r²SCAN+rVV10 run on CsHgNpS3 [Cmcm] finished: volume = 29.2 Å³ per atom